Simulation summary

compound & space group & theory & result \\
\hline
SrAu5Al2 & Immm & DFT (r2SCAN) & imaginary part of the interband dielectric function at 0.5 eV 65; imaginary part of the interband dielectric function at 0.75 eV 55; imaginary part of the interband dielectric function at 1 eV 46; imaginary part of the interband dielectric function at 1.25 eV 35; imaginary part of the interband dielectric function at 1.5 eV 27; imaginary part of the interband dielectric function at 2 eV 16 \\
InSb2Zr2 & P4/mbm, #127 & DFT (r2SCAN) & imaginary part of the interband dielectric function at 3 eV 20; imaginary part of the interband dielectric function at 5 eV 11 \\
GaGeSr & P6_3/mmc, #194 & DFT (r2SCAN) & imaginary part of the interband dielectric function at 0.5 eV 6.5; imaginary part of the interband dielectric function at 0.75 eV 21; imaginary part of the interband dielectric function at 1 eV 13; imaginary part of the interband dielectric function at 1.25 eV 12; imaginary part of the interband dielectric function at 1.5 eV 11; imaginary part of the interband dielectric function at 2 eV 12 \\
Ag3Au2Mg3 & Pmmm, #47 & DFT (r2SCAN) & imaginary part of the interband dielectric function at 0.5 eV 93; imaginary part of the interband dielectric function at 0.75 eV 40; imaginary part of the interband dielectric function at 1 eV 29; imaginary part of the interband dielectric function at 1.25 eV 22; imaginary part of the interband dielectric function at 1.5 eV 17; imaginary part of the interband dielectric function at 2 eV 6.7 \\
Sc2RhPd & Fm-3m & DFT (r2SCAN) & imaginary part of the interband dielectric function at 3 eV 6.4; imaginary part of the interband dielectric function at 5 eV 15 \\
AsHgSbSn3 & P2_1/m, #11 & r2SCAN+rVV10 & imaginary part of the interband dielectric function at 0.5 eV 173; imaginary part of the interband dielectric function at 0.75 eV 104; imaginary part of the interband dielectric function at 1 eV 84; imaginary part of the interband dielectric function at 1.25 eV 47; imaginary part of the interband dielectric function at 1.5 eV 33; imaginary part of the interband dielectric function at 2 eV 23 \\
Au2CaZn10 & Fmmm, #69 & DFT (r2SCAN) & imaginary part of the interband dielectric function at 3 eV 11; imaginary part of the interband dielectric function at 5 eV 4.1 \\
Nb2Ni9Zn & P4/mmm & DFT (r2SCAN) & imaginary part of the interband dielectric function at 0.5 eV 15; imaginary part of the interband dielectric function at 0.75 eV 39; imaginary part of the interband dielectric function at 1 eV 57; imaginary part of the interband dielectric function at 1.25 eV 67; imaginary part of the interband dielectric function at 1.5 eV 51; imaginary part of the interband dielectric function at 2 eV 40 \\